First-principles data

We ran r²SCAN+U on monoclinic Li2Ni2TiO5 (C2, #5) and found that its largest atomic magnetic moment is 1.66 μB, its magnetization is 0.00 T and its energy advantage of parallel spin alignment over the best alternative arrangement is -56 meV per magnetic atom.
When trigonal Co (P-3m1, #164) is calculated with r²SCAN, the largest atomic magnetic moment is 1.95 μB, the magnetization is 1.97 T, the magnitude of the spin polarization at the Fermi level is 67 % and the energy advantage of parallel spin alignment over the best alternative arrangement is 59 meV per magnetic atom. When Co (hcp, P63/mmc) is measured, the saturation magnetisation is 1.787 T. When Co (phase not stated) is measured, the ordered moment is 1.71 μB (for Co, spin moment, 3d plus 4s, neutron diffraction).